| compound | symmetry | functional | result |
|---|---|---|---|
| stibnite (Sb2S3) | - | r2SCAN+rVV10 | C11 33.2 GPa; C12 16.7 GPa; C13 12.9 GPa; C22 98.4 GPa; C23 26.3 GPa; C33 45.6 GPa |
| tetragonal Ba2SrIn | P4/mmm, no. 123 | r²SCAN | C11 27.8 GPa; C12 8.8 GPa; C13 10.5 GPa; C33 16.6 GPa; C44 10.9 GPa; C66 12.3 GPa |